DFT results

Crystal	Space group	Case	Theory	Remark	Result
ZnSnAsP	I212121	O on P's site, in the growth that favours it most	r2SCAN with HSE06 band edges	-	E_f(q = +1, E_F = E_VBM) 1.45 eV; E_f(q = 0, E_F = E_VBM) 2.30 eV; E_f(q = -1, E_F = E_VBM) 2.78 eV; E_f(q = -2, E_F = E_VBM) 4.27 eV; E_f(q = -3, E_F = E_VBM) 5.92 eV
Ag2SiSe3	P21/c	Se vacancy, site 4e at 0.04 0.75 0.85, in the growth that favours it most	r2SCAN with HSE06 band edges	further charges may be stable	E_f(q = +2, E_F = E_VBM) 1.04 eV; E_f(q = +1, E_F = E_VBM) 1.46 eV; E_f(q = 0, E_F = E_VBM) 1.38 eV
benitoite-type BaSi4O9	-	V_Si, site 6k at 0.45 0.03 0.25, in the growth that favours it most	r2SCAN with HSE06 band edges	-	E_f(q = -4, E_F = E_VBM) 17.92 eV
orthorhombic Ba3Sr4O7	Immm, #71	K_Ba, site 4i at 0 0 0.15, in the growth that favours it most	r2SCAN with HSE06 band edges	further charges may be stable	E_f(q = +1, E_F = E_VBM) 0.96 eV
orthorhombic magnesium selenate	Cmcm, #63	C_O, site 8g at 0.25 0.47 0.25, in equilibrium with the phases into which the crystal would decompose	r2SCAN with HSE06 band edges	-	E_f(q = +2, E_F = E_VBM) 1.13 eV; E_f(q = +1, E_F = E_VBM) 3.11 eV; E_f(q = 0, E_F = E_VBM) 8.07 eV; E_f(q = -1, E_F = E_VBM) 14.11 eV; E_f(q = -2, E_F = E_VBM) 19.71 eV
triclinic Rb2Li2SiO4	P-1, #2	V_Li, site 2i at 0.43 0.19 0.44, in the growth that favours it most	r2SCAN with HSE06 band edges	further charges may be stable	E_f(q = 0, E_F = E_VBM) 1.13 eV; E_f(q = -1, E_F = E_VBM) 2.92 eV
pseudowollastonite-type BaGeO3	C2/c	Co on Ge's site, site 8f at 0.12 0.46 0.25, in the growth that favours it most	r2SCAN with HSE06 band edges	-	E_f(q = +2, E_F = E_VBM) -0.65 eV; E_f(q = -1, E_F = E_VBM) 3.51 eV; E_f(q = -2, E_F = E_VBM) 8.43 eV
Cu2InGaS4	I-4	Cu vacancy, site 2a at 0 0 0, in the growth that favours it most	r2SCAN with HSE06 band edges	-	E_f(q = 0, E_F = E_VBM) 0.81 eV; E_f(q = -1, E_F = E_VBM) 0.89 eV